Calculated properties

compound & space group & case & functional & result \\
\hline
PdPbF6 & R-3 & -2% biaxial strain in the (0001) plane & G0W0+BSE & energy of the first bright exciton 4.543 eV; refractive index at 589 nm including excitonic effects 1.856 \\
PtRbO$_{6}$Cl & #149 & - & HSE06+BSE & energy of the first bright exciton 2.683 eV \\